PdCo3Au3In5 (P3m1, trigonal) / PET-OMat-S (machine-learned potential) / unit cell volume (Z = 1) 236.5 Å³
VFeCoRu (Pmmm, orthorhombic) / DFT-r2SCAN / unit cell volume (4 atoms) 50.28 Å³